Cu2Ga2Te3Se [C2]
functional: r2SCAN
calculated density: 5.84 g/cm^3
energy relative to competing phases: 12 meV atom⁻¹
E_coh: 3.24 eV per atom